DFT results

r2SCAN+rVV10 predicts that 3R-tantalum(IV) selenide has a mean electron effective mass of 2.00 electron masses.

HSE06 with spin–orbit coupling predicts that Zn0.625Mg0.375S/AlP on AlP(110) (remark: this method failed a lab check: barrier for electrons) has an electron barrier from the first layer into the second of -0.366 eV.

DFT-r2SCAN predicts that HoSeF [Pnma] has an electrons per atom (filled shells, Ho 5d) of 1.4, a band centre from the valence band top (filled shells, Ho 5d) of -3.77 eV, an electrons per atom (filled shells, Se 4p) of 4.8, a band centre from the valence band top (filled shells, Se 4p) of -1.48 eV, an electrons per atom (filled shells, F 2p) of 5.5 and a band centre from the valence band top (filled shells, F 2p) of -6.00 eV.

DFT-r2SCAN predicts that Ca$_4$GeSb [C2/c] has a magnetisation of 0.018 T and a spin polarisation at Fermi level of -68 %.

DFT-r2SCAN predicts that the La-Ni-Cu compound LaNi$_2$Cu$_2$ [I4/mmm] has a plasma frequency of 4.07 eV, a rms Fermi velocity of 4.73 ×10⁵ m/s, a resistivity times mean free path of 14.9 ×10⁻¹⁶ Ω m², a lowest plasma frequency of 3.71 eV, a highest plasma frequency of 4.24 eV and a resistivity times mean free path along best axis of 14.0 ×10⁻¹⁶ Ω m².

DFT-r2SCAN predicts that the Mn-Rh-Ir compound MnRh$_6$Ir [P4/mmm] has a largest spin moment within a sphere of 3.80 μB.

rev-vdW-DF2 gives Hf$_2$VS$_6$ (hafnium vanadium sulfide) [R$\bar{3}$] (external pressure of 1 GPa) a spin polarisation near the Fermi level of 95.18 % and a largest spin moment on one atom of 1.024 μB.

r2SCAN+U predicts that In$_2$Nb$_6$VCl$_{18}$ (indium niobium vanadium chloride) [R$\bar{3}$] (remark: without LO-TO splitting) has a highest zone-center phonon frequency of 367 cm⁻¹.